Crystal	Symmetry	Case	Theory	Result	experimental value
Rh2Co8Pt	C2/m	-	PBEsol+DMFT	Sommerfeld coefficient γ 165.2 mJ/(mol K²)	-
FeCo10Ni	Pmm2	-	PBEsol+DMFT	Sommerfeld coefficient γ 163.0 mJ/(mol K²)	-
BaCrF5	P2_12_12_1	-	r2SCAN+U	vibrational entropy S_vib at T = 50 K 16.8 J/(mol K); vibrational entropy S_vib at T = 100 K 53.9 J/(mol K); vibrational entropy S_vib at T = 200 K 123.9 J/(mol K); vibrational entropy S_vib at T = 298 K 178.5 J/(mol K); vibrational entropy S_vib at T = 600 K 289.1 J/(mol K); vibrational entropy S_vib at T = 1000 K 375.9 J/(mol K)	-
Hf3Rh2CuAl3	P-62m	-	r²SCAN	convex hull distance ΔE_hull 4 meV/atom; cohesive energy 5.72 eV atom⁻¹; D(EF) 0.25 per eV per atom; γ_bare 5.31 mJ/(mol K²); density ρ 9.87 g/cc; formation energy with SOC -0.764 eV atom⁻¹	-
Hf7B6CN2	Cmmm	-	r²SCAN	convex hull distance ΔE_hull 47 meV/atom; cohesive energy 7.38 eV atom⁻¹; D(EF) 0.26 per eV per atom; γ_bare 9.8 mJ/(mol K²); density ρ 12.32 g/cc; formation energy with SOC -1.203 eV atom⁻¹	-
TiIrSi	Pnma	under uniaxial strain of -0.5% in the [001] direction	PBEsol+DMFT	Sommerfeld coefficient γ 6.738 mJ/(mol K²)	-
Ca3PdAu8	R3m	-	r²SCAN	convex hull distance ΔE_hull 68 meV/atom; cohesive energy 3.71 eV atom⁻¹; D(EF) 0.36 per eV per atom; γ_bare 10.2 mJ/(mol K²); density ρ 12.29 g/cc; formation energy with SOC -0.583 eV atom⁻¹	-
orthorhombic SrHfO3	Pnma	-	r²SCAN	V(300 K) 13.79 Å³/atom; theoretical density at a temperature of 300 K 7.56 g/cc; static bulk modulus 167 GPa; 0 K bulk modulus 163 GPa; 300 K bulk modulus 161 GPa; isobaric heat capacity at room temperature 103.5 J/(mol K)	density 7.6 g/cm³ (orthorhombic perovskite), heat capacity 103.9 J/(mol K) (300 K)
HfZr2NbS8	C222	-	PBEsol+DMFT	Sommerfeld coefficient γ 13.90 mJ/(mol K²)	-
La4Ni3Pd	Pmm2	-	r²SCAN	convex hull distance ΔE_hull 11 meV/atom; cohesive energy 4.62 eV atom⁻¹; D(EF) 0.72 per eV per atom; γ_bare 13.60 mJ/(mol K²); density ρ 7.42 g/cc	-
Cu(AsF6)F	Imma	-	r²SCAN	vibrational entropy S_vib at T = 50 K 30.6 J/(mol K); vibrational entropy S_vib at T = 100 K 73.8 J/(mol K); vibrational entropy S_vib at T = 200 K 152.1 J/(mol K); vibrational entropy S_vib at T = 298 K 216.9 J/(mol K); vibrational entropy S_vib at T = 600 K 353.7 J/(mol K); vibrational entropy S_vib at T = 1000 K 462.6 J/(mol K)	-
Pd4Au5In	P-1	-	r²SCAN	convex hull distance ΔE_hull 15 meV/atom; cohesive energy 3.83 eV atom⁻¹; D(EF) 0.26 per eV per atom; γ_bare 6.2 mJ/(mol K²); density ρ 15.22 g/cc; formation energy with SOC -0.247 eV atom⁻¹	-
Sr2Au4Ga3Si	P-4m2	-	r²SCAN	convex hull distance ΔE_hull 19 meV/atom; cohesive energy 3.64 eV atom⁻¹; D(EF) 0.38 per eV per atom; γ_bare 9.0 mJ/(mol K²); density ρ 9.47 g/cc; formation energy with SOC -0.615 eV atom⁻¹	-
Ca4H5F3	P-43m	-	r²SCAN	average linear thermal expansion coefficient at room temperature 14.83 10⁻⁶/K; Grüneisen coefficient at a temperature of 300 K 1.380; isobaric heat capacity Cp at room temperature 192.4 J/(mol K); S_298.15 189.7 J/(mol K)	-
Sc2RuCo	P4/mmm	-	r²SCAN	frequency of the lowest Γ-point optical mode (negative values denote imaginary frequencies) 149.8 cm-1; average linear thermal expansion coefficient at room temperature 8.742 10⁻⁶/K; linear thermal expansion coefficient perpendicular to the c axis at room temperature 8.672 10⁻⁶/K; CTE ∥ c at room temperature 8.883 10⁻⁶/K; Grüneisen coefficient at a temperature of 300 K 1.470; isobaric heat capacity Cp at room temperature 94.96 J/(mol K)	-
Co2N	Pnnm	+5.4% shear strain between [001] and [100]	PBEsol+DMFT	Sommerfeld coefficient γ 13.242 mJ/(mol K²)	-